First-principles data

AlCuTa2 (P4/mmm) by PBEsol => wavenumber of the lowest-lying optical phonon at the Brillouin zone centre (negative if imaginary) 93.30 cm⁻¹, phonon-induced electrical resistivity parallel to the basal plane at 300 K 21.98 micro-ohm cm, phonon-limited electrical resistivity ρ_c at 300 K 57.13 micro-ohm cm, electron-phonon coupling strength λ 0.516, electron mean free path (EMFP) at 300 K 4.517 nm
ReLi5O6 (C2/m) by r2SCAN => highest hole effective mass in any crystal direction 3.99 m0, separation ΔE between the top valence band and the next lower band at the hole band edge 0.19 eV, smallest splitting between the lowest and next conduction bands near the conduction band minimum 0.25 eV, closest approach in energy of the top valence band to the next lower band around the VBM 0.02 eV, energy of the lowest opposite-spin conduction state above the conduction band minimum 0.00 eV, magnitude of the exchange splitting of the valence band edge 0.00 eV
ZnLi2Si (F-43m) by r2SCAN => E_form -0.29 eV atom⁻¹
Ca2MgMn2P2O2 (I4/mmm) by r2SCAN => maximum atomic magnetic moment μ_max 3.64 μB, μ_0M_s 0.00 T, energy gain of the FM state over the most stable alternative spin configuration -557.1 meV per magnetic atom
CuSCN (P63mc) by r2SCAN+D4 => E_form 0.14 eV atom⁻¹
Be2SrF6 (I4/mcm) by PBE => theoretical density 3.17 g cm⁻³, signed distance to the hull of all other phases (positive above) 56 meV per atom, cohesion energy 5.22 eV atom⁻¹
PdBaP2 (I4/mmm), no spin by r2SCAN => shear modulus of elasticity 28 GPa, Young's modulus 73 GPa
NbO2Cl (Cmcm) by r2SCAN+rVV10 => theoretical density 4.22 g cm⁻³, cohesion energy 5.96 eV atom⁻¹
NiSi3P4 (I-42m) by r2SCAN+rVV10 => calculated band-gap energy 0.42 eV
TiNiAs (P-62m), double counting: fixed, kelvin: 600 by PBEsol+DMFT at 600 K with a fixed double counting => magnetic-ion character at the poorer band edge in DMFT, set to 0 if gapless or if a wide band determines the gap 0.0 %
KSnAs (P63mc) by PBE => E_form -0.39 eV atom⁻¹
Y6NiGa2 (Immm) by r2SCAN => theoretical density 5.19 g cm⁻³, signed distance to the hull of all other phases (positive above) 25 meV per atom, cohesion energy 4.32 eV atom⁻¹, total density of states (TDOS) at E_F 0.57 per eV per atom
Ag2Ni3Ru5 (Cmmm) by PBE => average DOS within approximately ±0.2 eV of the Fermi level 1.349 states/eV per atom
Zr4C3Se (R-3m) by PBEsol => ρ(300 K) 25.3 micro-ohm cm
NaCl-type ScAs, +2.4% biaxial strain in the (001) plane, other dimensions held by PBE => out-of-plane (c-axis) ρλ product 40.07 10⁻¹⁶ Ω m²
MnRbH3 (P63/mmc) by r2SCAN => magnetization M 0.00 Bohr magnetons per atom